{"formula": "Ta3S2", "sg": "Aem2", "xc": "r2SCAN+rVV10", "bulk modulus K [GPa]": 137}
{"formula": "alpha-SmB3O6", "case": "gap: HSE06, wavelength: 589, thickness: 500", "xc": "r2SCAN with independent particles and HSE06's gap, at long wavelengths", "index of refraction n(λ → ∞) at the independent-particle level": 1.731, "long-wavelength birefringence in the independent-particle approximation": 0.066}
{"formula": "Ba3Hf2TiO9", "sg": "P-3m1", "case": "(10-12) surface, ending in half a plane of O over Ba3Hf2TiO3", "xc": "r²SCAN", "occupied surface-state energy relative to the VBM [eV]": 0.20, "average surface stress (f_xx + f_yy)/2 (positive in tension) [N/m]": 0.0}
{"formula": "NaSr4Sb3O12", "sg": "P21/c", "case": "temperature: 600 K", "xc": "r²SCAN", "upper cut-off frequency enclosing 50% of the integrated spectral thermal conductivity κ(ω) [cm⁻¹]": 50, "upper cut-off frequency enclosing 90% of the integrated spectral thermal conductivity κ(ω) [cm⁻¹]": 280}
{"formula": "Li2AgPaSe4", "sg": "P2/m", "xc": "r2SCAN with spin–orbit coupling", "SOC-corrected r2SCAN band gap [eV]": 0.18}
{"formula": "Rb2NaCaF6", "sg": "Fm-3m", "xc": "r²SCAN", "saturation magnetic polarisation J_s [T]": 0.067, "spin polarization at the Fermi level [%]": -100}
{"formula": "Zr3ZnN", "sg": "Cmcm", "case": "(011) slab", "xc": "r²SCAN", "electron work function [eV]": 3.55}
{"formula": "amorphous Hf70Al25Si5 oxynitride with 50% N", "xc": "r2SCAN+rVV10", "remark": "a learned potential made the glass", "Cahill-Watson-Pohl minimum thermal conductivity at T = 300 K [W m-1 K-1]": 0.98, "Cahill-Pohl minimum thermal conductivity at high temperature [W m-1 K-1]": 1.1, "longitudinal sound velocity v_l [km/s]": 5.16, "v_T [km/s]": 2.74}
{"formula": "Mg4IrPt3", "sg": "P4/mmm", "xc": "r²SCAN", "CIE L*": 85, "CIE a*": 2, "b* (CIELAB color)": 6, "metric chroma C*_ab": 6}
{"formula": "La3Ga4Ge4", "sg": "Immm", "xc": "r²SCAN", "maximum ρλ over the transport axes [×10⁻¹⁶ Ω m²]": 22.6}
{"formula": "NaPbCd2Cl8", "sg": "P2/m", "xc": "r2SCAN+rVV10", "local magnetic moment on Pb [Bohr magnetons]": 0.14}
{"formula": "Sr2YPdO6", "sg": "P21/c", "xc": "r²SCAN", "Pugh ratio (K/G)": 2.39, "P-wave velocity V_P [km/s]": 6.28, "shear-wave speed c_s [km/s]": 3.25, "v_m [km/s]": 3.64, "Debye characteristic temperature [K]": 453, "minimum phonon thermal conductivity [W m-1 K-1]": 1.2}
{"formula": "CeNiSnH", "sg": "Pnma", "case": "migration of the H vacancy, path: the easiest", "xc": "r2SCAN on a learned potential's paths", "activation energy for migration [eV]": 0.84}
{"formula": "Nb2Pt9Cu", "sg": "P4/mmm", "xc": "r²SCAN", "formation energy from the elements [eV atom⁻¹]": -0.55}
{"formula": "MnF2(100) [P42/mnm] on top of LaScO3(001) [Pnma]", "xc": "r2SCAN+rVV10 with HSE06 band edges", "valence-band edge of MnF2 above that of LaScO3 [eV]": 0.53, "conduction-band edge of MnF2 above that of LaScO3 [eV]": -0.49}
{"formula": "o-HfO2", "sg": "Pca21", "case": "La_Hf–Mg_Hf", "xc": "r²SCAN", "remark": "the host may rearrange around La_Hf–Mg_Hf(+1)", "(+/0) donor level above the valence band [eV]": 0.00}
{"formula": "Li4Fe3GaO8", "sg": "R-3m", "xc": "r2SCANh", "calculated electronic band gap [eV]": 2.21}
{"formula": "Sr3GeS4", "sg": "Pmn21", "xc": "r²SCAN", "powder SHG coefficient [pm/V]": 7.51, "max. d_SHG (all polarizations parallel) [pm/V]": 13.8, "nonlinear optical Miller delta δ_M [pm/V]": 0.101}
{"formula": "Eu2GeO4(CO3)", "sg": "P-1", "xc": "r²SCAN", "m_e* [m0]": 36.00}
{"formula": "Ba2Au3Pb4As", "sg": "P-4m2", "xc": "rMS-RPBEl", "calculated electronic band gap [eV]": 0.00}
{"formula": "wurtz-stannite Ag2CdSiS4", "case": "(010) in-plane biaxial strain of -1.2%", "xc": "GGA-PBEsol", "lowest zone-center optical phonon frequency (negative if imaginary) [cm⁻¹]": 31.69}
{"formula": "AgPb2Br5", "sg": "C2/c", "xc": "PBEsol0+SOC", "calculated minimum vertical band gap [eV]": 3.108}
{"formula": "BaGaBi2", "sg": "P4/mmm", "xc": "r2SCAN+rVV10", "absolute value of eQV_zz/h at the gallium nucleus [MHz]": 12.8, "maximum gallium nuclear quadrupole resonance (NQR) frequency [MHz]": 6.41, "V_zz at the Bi nucleus [×10²¹ V/m²]": -59.0, "quadrupole asymmetry parameter for bismuth": 0.95, "absolute value of eQV_zz/h at the bismuth nucleus [MHz]": 602, "maximum bismuth nuclear quadrupole resonance (NQR) frequency [MHz]": 92.6}
{"formula": "Zr3NiIrPtAl3", "sg": "P-6", "xc": "r²SCAN", "interband ε_2 at 0.5 eV": 22, "interband ε_2 at 0.75 eV": 16, "interband ε_2 at 1 eV": 39, "interband ε_2 at 1.25 eV": 37, "interband ε_2 at 1.5 eV": 34, "interband ε_2 at 2 eV": 25}
{"formula": "Na2HgAuBr6", "sg": "P1", "xc": "r2SCAN+rVV10 shifted to the HSE06 gap", "589 nm refractive index along an indicatrix axis inclined at 57° to b": 2.07, "n (λ = 589 nm, E at 37° to a)": 2.28, "principal refractive index at 589 nm (axis inclined 25° to c)": 2.35}
{"formula": "Ca2TeBr2", "sg": "P-3m1", "xc": "HSE06", "calculated electronic band gap [eV]": 3.39}
{"formula": "Ti2Pd2Pt", "sg": "Cmcm", "xc": "r²SCAN", "unscreened Drude plasma energy [eV]": 2.96, "lowest bare plasma energy over all polarisations [eV]": 2.37, "lowest plasmon frequency [eV]": 11.54, "solar absorptance at zero transmittance [%]": 47, "daylight transmission at 10 nm thickness [%]": 20, "hyperbolic bandwidth [eV]": 0.00}
{"formula": "Ba2Ga4AlGe3", "sg": "P-4m2", "xc": "r²SCAN", "interband ε_2 at 3 eV": 18, "interband ε_2 at 5 eV": 6.3}
{"formula": "La2Rh3Al5", "sg": "Ibam", "xc": "r²SCAN", "elastic stiffness C44 [GPa]": 22.7, "elastic stiffness C55 [GPa]": 50.0, "elastic stiffness C66 [GPa]": 48.4}
{"formula": "MgZnO2", "sg": "P3m1", "case": "Mg/Zn site exchange, charge: 0", "xc": "r²SCAN", "ΔE for site exchange of a nearby atom pair [eV]": -0.01}
{"formula": "Zn7Al2", "sg": "P-31m", "xc": "r²SCAN", "Zn 3d PDOS at E_F (states/eV/Zn atom)": 0.009, "Al 3p PDOS at E_F (states/eV/Al atom)": 0.28}
{"formula": "Ag2B", "sg": "P63/mmc", "xc": "MACE-MPA-0 (machine-learned potential)", "bulk modulus K [GPa]": 74}